First-principles data

At the DFT-r2SCAN level, BaCo4Sn12 in Im-3, no. 204 shows a (V_xx − V_yy)/V_zz at the Sn site of 0.85. According to r2SCAN with HSE06 band edges, Cl substituting for O in orthorhombic zirconium phosphate tungstate (site 8d at 0.15 0.04 0.93, in the growth that favours it most) has a formation energy (charge +1, Fermi level at VBM) of -1.43 eV, a formation energy (charge 0, Fermi level at VBM) of 2.33 eV and a formation energy (charge -1, Fermi level at VBM) of 6.64 eV. At the DFT-HSE06 level, a neutral Ca vacancy (13-fold site) in Ca3Mg2Ag in P4/mmm (24-atom cell) shows a DOS within ~0.4 eV of E_F of 0.618 states/eV per atom. At the DFT-r2SCAN level, Y3Cu2Zn7 in R-3m shows a position of the reflectivity dip of 430 nm and a reflectivity at the bottom of the spectral dip of 31 %. At the DFT-r2SCAN level, Y4ZnN2S in P-6m2, no. 187 shows a principal component of the electric field gradient at the zinc site of -8.91 ×10²¹ V/m², a (V_xx − V_yy)/V_zz at the Zn site of 0.00, a Zn NQCC (absolute value) of 26.3 MHz, a highest nuclear quadrupole resonance frequency of zinc of 7.88 MHz, a principal component of the electric field gradient at the nitrogen site of 0.06 ×10²¹ V/m² and a (V_xx − V_yy)/V_zz at the N site of 0.00. At the DFT-r2SCAN level, La2PtAu3Sn4 in P-4m2, no. 115 shows a minimum gold–tin bond distance d_min of 2.65 Å, a minimum platinum–tin bond distance d_min of 2.70 Å and a minimum lanthanum–platinum bond distance d_min of 3.46 Å. At the DFT-HSE06 level, TlAlO2 in Fd-3m, no. 227 shows a calculated E_gap of 3.44 eV. According to DFT-r2SCAN, HfNiIrGa in I-4m2, no. 119 has a Bader volume averaged over Hf sites of 12.1 Å3, a Bader volume averaged over Ni sites of 13.0 Å3, a Bader volume averaged over Ir sites of 21.0 Å3 and a Bader volume averaged over Ga sites of 12.9 Å3.